Calculated properties

At the r²SCAN level, NaLi2BP2O8 in P-1, no. 2 shows a bulk elastic modulus of 67 GPa. At the r²SCAN level, a (010)-oriented surface of Cu2CdSnSeS3 in Cm, no. 8 (top layer a half-occupied layer of CuS, then CdSnSeS, from the bulk band edges) shows a surface electron affinity χ of 5.39 eV. According to LDA, LuWN3 in C2/c, no. 15 has a bulk elastic modulus of 79 GPa. According to r2SCAN+U, FeTi(PO4)2 in P1, no. 1 has an electron density-of-states effective mass of 15 m_e, a conduction band effective density of states Nc at 300 K of 1.5e+21 per cm³, an energy separation to the next conduction band of the same spin of 0.00 eV, a density of states effective mass of holes of 19 m_e, an effective density of states in the valence band at 300 K of 2e+21 per cm³ and an energy offset ΔE to the next same-spin valence band of 1.32 eV. At the r2SCAN+rVV10 level, Pb2(CN2)Br2 in C2/m, no. 12 shows a shortest C–N distance of 1.23 angstrom, a shortest Pb–N distance of 2.54 angstrom and a shortest Pb–Br distance of 3.04 angstrom. According to r2SCAN + SOC, YbAgBi in P63mc (remark: The undoped crystal's own electrons and holes change the coefficient by 10 μV/K or more up to 10²¹ per cm³ at 300 K, up to 10²¹ at 600 K and up to 10²¹ at 900 K, and the second set's often at heavier doping and lower temperature too. Those values, of which some even have their sign reversed, hang on the overlap, and on giving electrons and holes the same relaxation time. r2SCAN can close a real gap) has an intrinsic Seebeck coefficient at 300 K with DOS scattering of -82 uV/K, an intrinsic Seebeck coefficient at 600 K with DOS scattering of -65 uV/K and an intrinsic Seebeck coefficient at 900 K with DOS scattering of -61 uV/K. At the rVV10 level, C14H12O8S4 in P-1 (+2% biaxial strain in the (001) plane) shows a direction-averaged hole mass mh (harmonic mean) of 2.241 m_e. At the SCAN+rVV10 level, neutral V_Zr (next to 6 Mg and 6 Zr) in Mg4Zr5 in I4/mmm, no. 139 (27-atom simulation cell, Zr-rich chemical potentials) (remark: doubtful: it includes the strain energy of another functional's geometry) shows a formation energy E_f of 1.81 eV. At the r2SCAN+rVV10 level, SrRu4Bi12 in Im-3, no. 204 shows a real part ε1 of the complex permittivity for 633 nm light of 11 and a dielectric loss factor ε″ at 633 nm wavelength of 35. According to r²SCAN, the (Zn_Cu–Zn_Cu) defect complex in cuprite dicopper oxide has an Eb (energy released on pairing) for (Zn_Cu-Zn_Cu)^{2+} formed from Zn_Cu^{+} + Zn_Cu^{+} of -0.22 eV, an Eb (energy released on pairing) for (Zn_Cu-Zn_Cu)^{+} formed from Zn_Cu^{0} + Zn_Cu^{+} of 0.33 eV and an Eb (energy released on pairing) for (Zn_Cu-Zn_Cu)^{0} formed from Zn_Cu^{0} + Zn_Cu^{0} of 0.79 eV. At the r²SCAN level, Sr3Y(BO3)3 in R-3 shows a dω/dP of the highest-frequency phonon of 7.0 cm-1/GPa, a mode Grüneisen parameter of the highest-frequency phonon of 0.32 and a bulk modulus of elasticity of 61 GPa. At the r²SCAN level, GdCo2B2 in I4/mmm shows a shortest Co–B distance of 1.98 angstrom and a shortest Gd–B distance of 2.92 angstrom. According to r2SCAN+rVV10 shifted to the HSE06 gap, C16H12BrNO5S in P-1, no. 2 has a refractive index (589 nm, 26° from c) of 1.74, an index of refraction at 39° to the a-axis for a wavelength of 589 nm of 1.80 and a 589 nm refractive index along an indicatrix axis inclined at 10° to b of 2.00. At the LAK level, MnPd2In in Fm-3m shows a volume of 17.4 Å^3/atom. According to r2SCAN+rVV10 shifted to the HSE06 gap, Sn3(P2O7)2 in P-1, no. 2 has a static index of refraction (electronic only) of 1.69, an electronic part of the relative permittivity (εel) of 2.86, a refractive index at a wavelength of 589 nm of 1.72, a static electronic birefringence of 0.053, a Δn(589 nm) of 0.060 and an Abbe value of 38. According to r2SCAN+rVV10, Nb3SeBr7 in P3m1, no. 156 (at a temperature of 300 K) has a Λ_median of heat-carrying phonons of 55 nm, a median velocity of the phonons responsible for heat conduction of 2.2 km/s and a median relaxation time τ of the heat carriers of 19 ps.